Computed values

compound & symmetry & theory & remark & result & observed \\
\hline
triclinic RbAs$_2$S$_4$ & P$\bar{1}$, No. 2 & r²SCAN+rVV10 & - & pressure derivative of the band gap -274 meV/GPa; calculated derivative of the band gap with respect to ln V 3.76 eV; calculated change in the smallest direct energy gap per unit volumetric strain 1.63 eV; bulk modulus (K) 13.7 GPa & - \\
rhombohedral PrAlH$_6$ & R$\bar{3}$m, No. 166 & r2SCAN meta-GGA & 4f levels left out & pressure derivative of the band gap 19.1 meV/GPa; calculated derivative of the band gap with respect to ln V -1.36 eV; calculated change in the smallest direct energy gap per unit volumetric strain -0.55 eV; bulk modulus (K) 71.0 GPa & - \\
BaVF7 & P21/m & r2SCAN meta-GGA & - & pressure derivative of the band gap -21.3 meV/GPa; calculated derivative of the band gap with respect to ln V 0.91 eV; calculated change in the smallest direct energy gap per unit volumetric strain 0.34 eV; bulk modulus (K) 42.6 GPa & - \\
monoclinic Ga$_4$TiO$_8$ & C2/m, No. 12 & r2SCAN meta-GGA & - & pressure derivative of the band gap 26.3 meV/GPa; calculated derivative of the band gap with respect to ln V -4.29 eV; calculated change in the smallest direct energy gap per unit volumetric strain -4.38 eV; bulk modulus (K) 163 GPa & - \\
monoclinic K$_3$Ni$_2$O$_4$ & P2$_1$/m, No. 11 & r²SCAN+U & - & pressure derivative of the band gap -27.8 meV/GPa; calculated derivative of the band gap with respect to ln V 1.32 eV; calculated change in the smallest direct energy gap per unit volumetric strain 1.26 eV; d ln μ/d ln V of the magnetic moment μ 0.77; bulk modulus (K) 47.6 GPa & - \\
ZnAl10O16 & R3m & r2SCAN meta-GGA & - & pressure derivative of the band gap 43.1 meV/GPa; calculated derivative of the band gap with respect to ln V -9.13 eV; bulk modulus (K) 212 GPa & - \\
cubic RbMgBO$_3$ & P2$_1$3, No. 198 & r2SCAN meta-GGA & - & pressure derivative of the band gap 85.8 meV/GPa; calculated derivative of the band gap with respect to ln V -5.31 eV; calculated change in the smallest direct energy gap per unit volumetric strain -5.46 eV; bulk modulus (K) 61.9 GPa & - \\
orthorhombic Sr$_2$YGaCr$_2$O$_7$ & Ima2, No. 46 & r²SCAN+U & - & pressure derivative of the band gap -21.9 meV/GPa; calculated derivative of the band gap with respect to ln V 2.37 eV; calculated change in the smallest direct energy gap per unit volumetric strain 2.21 eV; d ln μ/d ln V of the magnetic moment μ 0.47; bulk modulus (K) 108 GPa & - \\
SrMg5P4 & P-3m1 & r2SCAN meta-GGA & - & pressure derivative of the band gap -30.4 meV/GPa; calculated derivative of the band gap with respect to ln V 1.88 eV; calculated change in the smallest direct energy gap per unit volumetric strain 0.59 eV; bulk modulus (K) 61.7 GPa & - \\
rhombohedral KTe$_3$O$_6$F & R$\bar{3}$, No. 148 & r2SCAN meta-GGA & - & pressure derivative of the band gap -30.6 meV/GPa; calculated derivative of the band gap with respect to ln V 0.86 eV; calculated change in the smallest direct energy gap per unit volumetric strain -0.02 eV; bulk modulus (K) 28.0 GPa & - \\
trigonal La$_3$CuAl$_2$O$_9$ & P$\bar{3}$m1, No. 164 & r2SCAN meta-GGA & - & pressure derivative of the band gap 7.6 meV/GPa; calculated derivative of the band gap with respect to ln V -1.55 eV; calculated change in the smallest direct energy gap per unit volumetric strain -1.57 eV; d ln μ/d ln V of the magnetic moment μ -0.03; bulk modulus (K) 203 GPa & - \\
tetragonal CuMgPdF$_6$ & P4$_2$nm, No. 102 & r2SCAN meta-GGA & - & pressure derivative of the band gap -3.7 meV/GPa; calculated derivative of the band gap with respect to ln V 0.41 eV; calculated change in the smallest direct energy gap per unit volumetric strain 0.13 eV; d ln μ/d ln V of the magnetic moment μ 0.05; bulk modulus (K) 111 GPa & - \\
LaZn3As3 & P63/mmc & r2SCAN meta-GGA & - & pressure derivative of the band gap -32.4 meV/GPa; calculated derivative of the band gap with respect to ln V 2.22 eV; calculated change in the smallest direct energy gap per unit volumetric strain -2.01 eV; bulk modulus (K) 68.5 GPa & - \\
tetragonal CsV$_4$Se$_8$O$_{24}$Cl & I4, No. 79 & r²SCAN+U & - & pressure derivative of the band gap -47.0 meV/GPa; calculated derivative of the band gap with respect to ln V 1.03 eV; calculated change in the smallest direct energy gap per unit volumetric strain 1.03 eV; d ln μ/d ln V of the magnetic moment μ 0.15; bulk modulus (K) 21.9 GPa & - \\
orthorhombic aluminum hydroxide & P2$_1$2$_1$2$_1$, No. 19 & r2SCAN meta-GGA & - & pressure derivative of the band gap 75.6 meV/GPa; calculated derivative of the band gap with respect to ln V -7.52 eV; calculated change in the smallest direct energy gap per unit volumetric strain -7.78 eV; bulk modulus (K) 99.5 GPa & Al(OH)3 (phase not stated): bulk modulus = 49 GPa \\
orthorhombic Dy(SeO$_3$)Cl & Pnma, No. 62 & r2SCAN meta-GGA & 4f levels left out & pressure derivative of the band gap -52.0 meV/GPa; calculated derivative of the band gap with respect to ln V 1.79 eV; bulk modulus (K) 34.3 GPa & - \\
monoclinic IrSiS & P2$_1$, No. 4 & r2SCAN meta-GGA & - & pressure derivative of the band gap 6.6 meV/GPa; calculated derivative of the band gap with respect to ln V -1.16 eV; calculated change in the smallest direct energy gap per unit volumetric strain -1.71 eV; bulk modulus (K) 177 GPa & - \\
tetragonal Cs2PdI6 & #139 & r²SCAN+rVV10 & - & pressure derivative of the band gap -256 meV/GPa; calculated derivative of the band gap with respect to ln V 4.02 eV; calculated change in the smallest direct energy gap per unit volumetric strain 2.57 eV; bulk modulus (K) 15.7 GPa & - \\
monoclinic SrB$_2$Se$_4$ & Cc, No. 9 & r2SCAN meta-GGA & - & pressure derivative of the band gap -55.4 meV/GPa; calculated derivative of the band gap with respect to ln V 1.63 eV; calculated change in the smallest direct energy gap per unit volumetric strain 1.82 eV; bulk modulus (K) 29.5 GPa & - \\
tetragonal NdBi$_2$O$_4$Br & P4/mmm, No. 123 & r2SCAN meta-GGA & 4f levels left out & pressure derivative of the band gap -42.3 meV/GPa; calculated derivative of the band gap with respect to ln V 2.67 eV; calculated change in the smallest direct energy gap per unit volumetric strain 2.21 eV; bulk modulus (K) 63.0 GPa & - \\
monoclinic Ag$_5$Zn$_2$F$_{12}$ & C2/m, No. 12 & r2SCAN meta-GGA & - & pressure derivative of the band gap -25.8 meV/GPa; calculated derivative of the band gap with respect to ln V 1.20 eV; calculated change in the smallest direct energy gap per unit volumetric strain 1.18 eV; d ln μ/d ln V of the magnetic moment μ 0.35; bulk modulus (K) 46.7 GPa & - \\
monoclinic Ge$_4$Te$_3$Se & P2/c, No. 13 & r²SCAN+rVV10 & - & pressure derivative of the band gap -89.7 meV/GPa; calculated derivative of the band gap with respect to ln V 2.98 eV; bulk modulus (K) 33.2 GPa & - \\
double perovskite Sr$_2$DyNbO$_6$ & - & r2SCAN meta-GGA & 4f levels left out & pressure derivative of the band gap 15.0 meV/GPa; calculated derivative of the band gap with respect to ln V -2.25 eV; calculated change in the smallest direct energy gap per unit volumetric strain -2.84 eV; bulk modulus (K) 150 GPa & - \\
bulk Janus 3R-molybdenum sulfide selenide & - & r²SCAN+rVV10 & - & pressure derivative of the band gap -91.5 meV/GPa; calculated derivative of the band gap with respect to ln V 3.60 eV; calculated change in the smallest direct energy gap per unit volumetric strain -0.79 eV; bulk modulus (K) 39.4 GPa & - \\